First-principles data

YMg3Zn [P21/m] | r2SCAN | ratio of absorption cross-section to particle volume for a small sphere suspended in water at wavelengths of 400 to 700 nm 17 μm²/μm³ | ratio of absorption cross-section to particle volume for a small sphere suspended in water at wavelengths of 700 to 1350 nm 4.9 μm²/μm³
tetragonal Ag6InSb [P4/mmm, No. 123] | r2SCAN | ratio of absorption cross-section to particle volume for a small sphere suspended in water at wavelengths of 400 to 700 nm 17 μm²/μm³ | ratio of absorption cross-section to particle volume for a small sphere suspended in water at wavelengths of 700 to 1350 nm 3.3 μm²/μm³
tetragonal LaOS2Sn [P4/nmm, No. 129] | r2SCAN | ratio of absorption cross-section to particle volume for a small sphere suspended in water at wavelengths of 400 to 700 nm 11 μm²/μm³ | ratio of absorption cross-section to particle volume for a small sphere suspended in water at wavelengths of 700 to 1350 nm 13 μm²/μm³
Mg2IrP [Amm2] | r2SCAN | ratio of absorption cross-section to particle volume for a small sphere suspended in water at wavelengths of 400 to 700 nm 20 μm²/μm³ | ratio of absorption cross-section to particle volume for a small sphere suspended in water at wavelengths of 700 to 1350 nm 6.1 μm²/μm³
cubic BaLiNaSn [F-43m, No. 216] | r2SCAN | ratio of absorption cross-section to particle volume for a small sphere suspended in water at wavelengths of 400 to 700 nm 14 μm²/μm³ | ratio of absorption cross-section to particle volume for a small sphere suspended in water at wavelengths of 700 to 1350 nm 6.1 μm²/μm³
monoclinic GaRh4Y4 [C2/m, No. 12] | r2SCAN | ratio of absorption cross-section to particle volume for a small sphere suspended in water at wavelengths of 400 to 700 nm 15 μm²/μm³ | ratio of absorption cross-section to particle volume for a small sphere suspended in water at wavelengths of 700 to 1350 nm 5.2 μm²/μm³
Au6Ga2Al [C2/m] | r2SCAN | ratio of absorption cross-section to particle volume for a small sphere suspended in water at wavelengths of 400 to 700 nm 15 μm²/μm³ | ratio of absorption cross-section to particle volume for a small sphere suspended in water at wavelengths of 700 to 1350 nm 2.5 μm²/μm³
tetragonal MoPt2Ta [I4/mmm, No. 139] | r2SCAN | ratio of absorption cross-section to particle volume for a small sphere suspended in water at wavelengths of 400 to 700 nm 10 μm²/μm³ | ratio of absorption cross-section to particle volume for a small sphere suspended in water at wavelengths of 700 to 1350 nm 3.3 μm²/μm³
monoclinic AuBa2Pd6Si [C2/m, No. 12] | r2SCAN | ratio of absorption cross-section to particle volume for a small sphere suspended in water at wavelengths of 400 to 700 nm 17 μm²/μm³ | ratio of absorption cross-section to particle volume for a small sphere suspended in water at wavelengths of 700 to 1350 nm 5.6 μm²/μm³
monoclinic Ag5Au4Sn [C2/m, No. 12] | r2SCAN | ratio of absorption cross-section to particle volume for a small sphere suspended in water at wavelengths of 400 to 700 nm 26 μm²/μm³ | ratio of absorption cross-section to particle volume for a small sphere suspended in water at wavelengths of 700 to 1350 nm 2.0 μm²/μm³
hexagonal ruthenium monoboride [P63/mmc, No. 194] | r2SCAN | ratio of absorption cross-section to particle volume for a small sphere suspended in water at wavelengths of 400 to 700 nm 8.0 μm²/μm³ | ratio of absorption cross-section to particle volume for a small sphere suspended in water at wavelengths of 700 to 1350 nm 7.9 μm²/μm³
orthorhombic AuGa4PtY2 [Amm2, No. 38] | r2SCAN | ratio of absorption cross-section to particle volume for a small sphere suspended in water at wavelengths of 400 to 700 nm 13 μm²/μm³ | ratio of absorption cross-section to particle volume for a small sphere suspended in water at wavelengths of 700 to 1350 nm 4.3 μm²/μm³
hexagonal Ir3Lu5 [P63/mcm, No. 193] | r2SCAN | ratio of absorption cross-section to particle volume for a small sphere suspended in water at wavelengths of 400 to 700 nm 13 μm²/μm³ | ratio of absorption cross-section to particle volume for a small sphere suspended in water at wavelengths of 700 to 1350 nm 4.0 μm²/μm³
tetragonal Ag3AuLa2Zn4 [P-4m2, No. 115] | r2SCAN | ratio of absorption cross-section to particle volume for a small sphere suspended in water at wavelengths of 400 to 700 nm 29 μm²/μm³ | ratio of absorption cross-section to particle volume for a small sphere suspended in water at wavelengths of 700 to 1350 nm 4.2 μm²/μm³
Na15Sn4 [I-43d] | r2SCAN | ratio of absorption cross-section to particle volume for a small sphere suspended in water at wavelengths of 400 to 700 nm 22 μm²/μm³ | ratio of absorption cross-section to particle volume for a small sphere suspended in water at wavelengths of 700 to 1350 nm 4.5 μm²/μm³
orthorhombic Ge3Ir2RuSc3 [Amm2, No. 38] | r2SCAN | ratio of absorption cross-section to particle volume for a small sphere suspended in water at wavelengths of 400 to 700 nm 14 μm²/μm³ | ratio of absorption cross-section to particle volume for a small sphere suspended in water at wavelengths of 700 to 1350 nm 4.3 μm²/μm³